DFT results

compound  symmetry  theory  result
cubic MgZr3N  Pm-3m, no. 221  r²SCAN  electrons per atom (filled shells, Zr 4d) 3.1; band centre from the Fermi level (filled shells, Zr 4d) -1.92 eV; electrons per atom (filled shells, N 2p) 4.1; band centre from the Fermi level (filled shells, N 2p) -5.01 eV
rhombohedral Rb2K2CdSb2  R-3m, no. 166  r2SCAN+rVV10  electrons per atom (filled shells, Rb 4p) 6.0; band centre from the valence band top (filled shells, Rb 4p) -11.75 eV; electrons per atom (filled shells, K 3p) 6.0; band centre from the valence band top (filled shells, K 3p) -14.70 eV; electrons per atom (filled shells, Cd 4d) 10; band centre from the valence band top (filled shells, Cd 4d) -8.59 eV
tetragonal SmCoGa5  P4/mmm, no. 123  r²SCAN  electrons per atom (filled shells, Sm 5d) 2.7; band centre from the Fermi level (filled shells, Sm 5d) -2.91 eV; electrons per atom (filled shells, Co 3d) 8.0; band centre from the Fermi level (filled shells, Co 3d) -1.78 eV; electrons per atom (filled shells, Ga 4s) 1.1; band centre from the Fermi level (filled shells, Ga 4s) -6.47 eV
rhombohedral Ag8ZnGa6  R-3, no. 148  r²SCAN  electrons per atom (filled shells, Ag 4d) 9.8; band centre from the Fermi level (filled shells, Ag 4d) -5.18 eV; electrons per atom (filled shells, Zn 3d) 10; band centre from the Fermi level (filled shells, Zn 3d) -7.54 eV; electrons per atom (filled shells, Ga 4s) 1.3; band centre from the Fermi level (filled shells, Ga 4s) -6.33 eV
Sr2Cu4Ga3Al  P-4m2  r²SCAN  electrons per atom (filled shells, Al 3p) 2.5; band centre from the Fermi level (filled shells, Al 3p) -2.62 eV
Ag2Te3S  Cc  r2SCAN+rVV10  electrons per atom (filled shells, S 3p) 4.7; band centre from the valence band top (filled shells, S 3p) -3.67 eV
triclinic Cu2CoFe3(PO4)6  P1, no. 1  r2SCAN+U  electrons per atom (filled shells, P 3p) 1.0; band centre from the Fermi level (filled shells, P 3p) -5.17 eV; electrons per atom (filled shells, O 2p) 5.1; band centre from the Fermi level (filled shells, O 2p) -3.03 eV
monoclinic ordered SrSn0.5Ge0.5Se2  P2/m, no. 10  r2SCAN+rVV10  electrons per atom (filled shells, Se 4p) 4.9; band centre from the valence band top (filled shells, Se 4p) -2.33 eV
orthorhombic MnFe2  Immm, no. 71  r²SCAN  electrons per atom (filled shells, Mn 3d) 5.7; band centre from the Fermi level (filled shells, Mn 3d) -2.71 eV; electrons per atom (filled shells, Fe 3d) 6.7; band centre from the Fermi level (filled shells, Fe 3d) -2.82 eV
orthorhombic Zr3Se  Pnma, no. 62  r²SCAN  electrons per atom (filled shells, Zr 4d) 3.2; band centre from the Fermi level (filled shells, Zr 4d) -1.68 eV; electrons per atom (filled shells, Se 4p) 4.3; band centre from the Fermi level (filled shells, Se 4p) -5.74 eV
monoclinic LiSi2O2(AsO4)  C2/c, no. 15  r²SCAN  electrons per atom (filled shells, Si 3p) 0.9; band centre from the valence band top (filled shells, Si 3p) -5.59 eV; electrons per atom (filled shells, As 4s) 1.5; band centre from the valence band top (filled shells, As 4s) -7.05 eV; electrons per atom (filled shells, As 4p) 1.6; band centre from the valence band top (filled shells, As 4p) -4.60 eV
tetragonal V2MoPt  P4/mmm, no. 123  r²SCAN  electrons per atom (filled shells, V 3d) 3.8; band centre from the Fermi level (filled shells, V 3d) -2.15 eV; electrons per atom (filled shells, Mo 4d) 5.4; band centre from the Fermi level (filled shells, Mo 4d) -2.57 eV; electrons per atom (filled shells, Pt 5d) 8.9; band centre from the Fermi level (filled shells, Pt 5d) -4.23 eV
triclinic La2Ru2Ga3  P-1, no. 2  r²SCAN  electrons per atom (filled shells, Ga 4s) 1.1; band centre from the Fermi level (filled shells, Ga 4s) -6.67 eV; electrons per atom (filled shells, Ga 4p) 2.0; band centre from the Fermi level (filled shells, Ga 4p) -2.82 eV
hexagonal SrIr2Ga9  P6/mmm, no. 191  r²SCAN  electrons per atom (filled shells, Ir 5d) 8.0; band centre from the Fermi level (filled shells, Ir 5d) -3.99 eV; electrons per atom (filled shells, Ga 4s) 1.1; band centre from the Fermi level (filled shells, Ga 4s) -6.86 eV; electrons per atom (filled shells, Ga 4p) 2.1; band centre from the Fermi level (filled shells, Ga 4p) -4.08 eV
monoclinic Ta3Be2B4  C2/m, no. 12  r²SCAN  electrons per atom (filled shells, Ta 5d) 3.9; band centre from the Fermi level (filled shells, Ta 5d) -4.22 eV; electrons per atom (filled shells, B 2p) 2.5; band centre from the Fermi level (filled shells, B 2p) -5.47 eV
Cs2LiAlBi2  Ibam  r2SCAN+rVV10  electrons per atom (filled shells, Cs 5p) 5.9; band centre from the valence band top (filled shells, Cs 5p) -9.67 eV; electrons per atom (filled shells, Al 3p) 1.9; electrons per atom (filled shells, Bi 6s) 1.7; band centre from the valence band top (filled shells, Bi 6s) -10.23 eV; electrons per atom (filled shells, Bi 6p) 4.2